Simulation summary

CaMg3F8 in Immm / GGA-PBE / theoretical density: 2.910 g/cc / average nearest-neighbor distance: 2.042 angstrom / unit-cell parameter a: 6.449 angstrom / b-axis lattice constant: 6.764 angstrom / c: 6.932 angstrom / average distance from Mg to its 6 nearest neighbors: 2.049 angstrom
PuZn2 in Fd-3m / r²SCAN / ΔEf: -0.28 eV/atom
half-Heusler AlLiSi, under biaxial strain of -2% in the (110) plane / DFT-LDA / strain energy per atom: 7.186 meV/atom / half-trace of the in-plane stress tensor (compression negative): -3.584 GPa
vacancy-ordered double perovskite Cs2TeCl6 / HSEsol / calculated direct band gap: 3.59 eV / theoretical density: 3.49 g/cc / decomposition energy ΔEd (compound minus competing phases): -93 meV/atom; vs lab value: density = 3.5 g/cm³ (K2PtCl6 type, 298 K, pycnometry in CCl4)